Simulation summary

PON (R32, rhombohedral)
functional: DFT (r2SCAN)
ρ_calc: 2.39 g/cc
energy relative to competing phases: 53 meV/atom
cohesive energy: 4.90 eV per atom

BaSrTe2 (P4/mmm, tetragonal)
functional: r2SCAN+rVV10
bandgap pressure coefficient αP: -66.3 meV/GPa
computed volume deformation potential of the band gap aV: 2.27 eV
computed derivative of the smallest direct gap with respect to ln V: 2.27 eV
incompressibility K: 34.2 GPa

Cs2AgI3 (Pnma, orthorhombic), Te substituting for I (TeI)
functional: the study of a defect (r2SCAN+rVV10, against HSE06's band edges)
defect formation energy at mid-gap under the most favorable growth conditions: 1.10 eV

Rb2LiMnH6 (P-3m1, trigonal)
functional: DFT (r2SCAN)
absolute value of eQV_zz/h at the lithium nucleus: 0.319 MHz
highest NQR transition frequency for Li: 0.159 MHz
Vzz(Mn): -13.2 ×10²¹ V/m²
EFG asymmetry (Mn): 0.00
absolute value of eQV_zz/h at the manganese nucleus: 105 MHz
highest NQR transition frequency for Mn: 31.5 MHz

WCo2Al3 (P4/mmm, tetragonal)
functional: SCAN
atomic volume: 12 Å^3/atom

KLiBr2 (Cmcm, orthorhombic)
functional: r2SCAN+rVV10
Vzz(K): 0.64 ×10²¹ V/m²
EFG asymmetry (K): 0.29
absolute value of eQV_zz/h at the potassium nucleus: 0.940 MHz
highest NQR transition frequency for K: 0.476 MHz
Vzz(Li): -0.038 ×10²¹ V/m²
EFG asymmetry (Li): 0.88

BaAu2 (P6/mmm, hexagonal)
functional: r2SCAN+SOC
remark: The undoped crystal's own electrons and holes change the coefficient by 10 μV/K or more up to 10²¹ per cm³ at 300 K, up to 10²¹ at 600 K and up to 10²¹ at 900 K, and the second set's often at heavier doping and lower temperature too. Those values, of which some even have their sign reversed, hang on the overlap, and on giving electrons and holes the same relaxation time. r2SCAN can close a real gap. HSE06 gives these bands no gap
undoped conductivity σ along lattice vector a divided by scattering time τ at 300 K: 420 ×10¹⁸ per Ω m s
undoped conductivity σ along lattice vector a divided by scattering time τ at 600 K: 410 ×10¹⁸ per Ω m s
undoped conductivity σ along lattice vector a divided by scattering time τ at 900 K: 410 ×10¹⁸ per Ω m s
conductivity-to-relaxation-time ratio (undoped, c direction, 300 K): 200 ×10¹⁸ per Ω m s
conductivity-to-relaxation-time ratio (undoped, c direction, 600 K): 200 ×10¹⁸ per Ω m s
conductivity-to-relaxation-time ratio (undoped, c direction, 900 K): 200 ×10¹⁸ per Ω m s

LiCoIrSi (F-43m), 1 + 1 superlattice
functional: SevenNet-0 (machine-learned potential)
atomic volume: 12 Å^3/atom

C2H4CdCl2N4 (P21/c)
functional: r2SCAN+rVV10
electron band mass: 2.60 m_e

V6Cu3Ag (Amm2), -2% biaxial strain in the (100) plane
functional: DFT (PBEsol)
density of states within about 0.2 eV of the Fermi energy: 0.762 states/eV per atom
energy difference ΔE with respect to the unstrained lattice: 11.50 meV/atom
average in-plane stress (tensile positive): -7.483 GPa

PrPS4 (I41/acd)
functional: DFT (r2SCAN)
average on-site harmonic force constant for praseodymium: 112 N/m
average on-site harmonic force constant for phosphorus: 390 N/m
average on-site harmonic force constant for sulfur: 151 N/m

Tl2PbZnF6 (R-3)
functional: DFT (r2SCAN)
computed bandgap energy: 3.8 eV